Computed values

## RaNiH4 (#63)
r2SCAN results
orbital-resolved DOS at EF for Ra 6d (eV⁻¹ per Ra atom): 0.034
orbital-resolved DOS at EF for Ni 3d (eV⁻¹ per Ni atom): 0.091
orbital-resolved DOS at EF for H 1s (eV⁻¹ per H atom): 0.014

## UPu4S10 (#87)
r2SCAN results
mean Bader charge on uranium atoms: 2.20 e
mean Bader charge on plutonium atoms: 1.97 e
mean Bader charge on sulfur atoms: -1.01 e

## TaCo4Al3 (I4/mmm)
r2SCAN results
CIELAB lightness L*: 73
CIELAB red-green coordinate a*: 1
color parameter b*: -3
C* value in CIELAB color space: 3

## C14H8Br2O2 (#18)
r²SCAN+rVV10 results
hole effective mass along the c axis: 10 mₑ
hole mass along the a-axis: 13 mₑ

## Ba2SrCaSb2 (#115)
WC results
remark: doubtful: it includes the strain energy of another functional's geometry
formation energy per atom: -0.84 eV per atom

## ScAgIn2 (#225)
WC results
average volume per atom: 20.6 Å^3/atom

## RePd5Ge (P4/mmm), on the lattice of RePd5Si
r2SCAN results
D(E) averaged from about 0.2 eV below to about 0.2 eV above EF: 0.602 states/eV per atom
near-EF spin polarization: 61.76 %
maximum spin magnetic moment on a single atom: 2.313 μ_B

## Sn2Sb2Te5 (P-3m1)
r²SCAN+rVV10 results
average volume per atom: 32.3 Å^3/atom